trigonal BaAs2O6 (P-31m, trigonal)
functional: DFT-r2SCAN
distance to the convex hull: 0.0 meV per atom
E_coh per atom: 4.67 eV per atom
crystallographic density D_x: 5.22 g cm⁻³

monoclinic CsIBr4 (C2/c, monoclinic)
functional: r2SCAN+rVV10
electric field gradient (EFG) V_zz at cesium nuclei: 3.48 ×10²¹ V/m²
asymmetry parameter of the electric field gradient at Cs: 0.68
magnitude of C_Q(Cs): 0.289 MHz
maximum cesium nuclear quadrupole resonance (NQR) frequency: 0.059 MHz
electric field gradient (EFG) V_zz at iodine nuclei: -155 ×10²¹ V/m²
asymmetry parameter of the electric field gradient at I: 0.01

Rb6AlSb3 (P21/m), electrons
functional: r2SCAN + SOC
remark: The undoped crystal's own electrons and holes change the coefficient by 10 μV/K or more up to 10¹⁸ per cm³ at 900 K, and the second set's often at heavier doping and lower temperature too. Those values hang on the gap, and on giving electrons and holes the same relaxation time. r2SCAN usually makes a gap too narrow. HSE06 gives these bands a gap of 0.89 eV
thermopower S with 1e+18 carriers/cm³ at room temperature: -318 μV K⁻¹
thermopower S with 1e+19 carriers/cm³ at room temperature: -141 μV K⁻¹
thermopower S with 1e+20 carriers/cm³ at room temperature: -57 μV K⁻¹
thermopower S with 1e+21 carriers/cm³ at room temperature: -21 μV K⁻¹

Ga4Se5S (Cm)
functional: DFT-PBEsol
electron effective mass: 0.22 m_e

monoclinic Sr2PtNpO6 (C2/m, monoclinic)
functional: DFT-r2SCAN
distance to the convex hull: 47 meV per atom
E_coh per atom: 5.76 eV per atom
crystallographic density D_x: 7.78 g cm⁻³
formation enthalpy with spin-orbit coupling: -2.725 eV per atom

orthorhombic GdPd2Ga (Pnma, orthorhombic)
functional: DFT-r2SCAN
mean Bader atomic volume of gadolinium: 17.4 Å^3
mean Bader atomic volume of palladium: 21.0 Å^3
mean Bader atomic volume of gallium: 14.6 Å^3

rhombohedral NaTlO2 (R-3m, rhombohedral)
functional: vdW-DF-cx
crystallographic density D_x: 7.89 g cm⁻³
formation energy with respect to competing phases: -163 meV per atom

triclinic BaCa2AgF8 (P-1, triclinic)
functional: DFT-r2SCAN
local magnetic moment on Ag: 0.57 Bohr magnetons

cubic Hf4Mn7Ge6 (Im-3m, cubic)
functional: DFT-r2SCAN
density of states at the Fermi energy including spin-orbit interaction: 0.49 per eV per atom

Zr3Rh5 (Cmmm)
functional: DFT-r2SCAN
imaginary dielectric function ε_2 (interband only) at 3 eV: 22
imaginary dielectric function ε_2 (interband only) at 5 eV: 15

monoclinic Sr2CaNbO6 (P2_1/c, monoclinic)
functional: DFT-r2SCAN
Nb 4d orbital occupancy per atom: 2.5
occupied Nb 4d band center relative to the Fermi level: -3.10 eV
O 2p orbital occupancy per atom: 5.1
occupied O 2p band center relative to the Fermi level: -1.54 eV

tetragonal CuAlOSe (P4/nmm, tetragonal), CB electrons
functional: HSE06 + SOC
thermopower S with 1e+18 carriers/cm³ at room temperature: 56 μV K⁻¹
thermopower S with 1e+19 carriers/cm³ at room temperature: 55 μV K⁻¹
thermopower S with 1e+20 carriers/cm³ at room temperature: 45 μV K⁻¹
thermopower S with 1e+21 carriers/cm³ at room temperature: -28 μV K⁻¹

Zn2SnGeP4 (I-4)
functional: DFT-r2SCAN
electron Fröhlich parameter α_e: 0.137
stabilisation energy of the electron polaron: 5.9 meV
polaron mass for electrons: 0.25 m_e
hole–LO-phonon Fröhlich coupling α_h: 0.183
E_b (hole polaron): 7.8 meV

monoclinic Tl3BiSc2S6 (C2/m, monoclinic)
functional: DFT-r2SCAN
Tl 6s orbital occupancy per atom: 1.9
centroid of the occupied Tl 6s PDOS (E_VBM = 0): -4.86 eV
Tl 6p orbital occupancy per atom: 0.9
Bi 6s orbital occupancy per atom: 2.0
centroid of the occupied Bi 6s PDOS (E_VBM = 0): -10.34 eV
Bi 6p orbital occupancy per atom: 2.1

4H-SiC (P63mc), S on C's site
functional: DFT-r2SCAN
ε(2+/1+) − E_v: 2.08 eV
ε(1+/0) − E_v: 2.35 eV
measured: SiC (4H, P63mc): defect level below the conduction band = 275 meV (for S, donor, shallower level, assigned to hexagonal site, Hall effect)

monoclinic RbAgSnBr4 (P2_1/m, monoclinic)
functional: r2SCAN+rVV10
electric field gradient (EFG) V_zz at tin nuclei: -9.82 ×10²¹ V/m²
asymmetry parameter of the electric field gradient at Sn: 0.20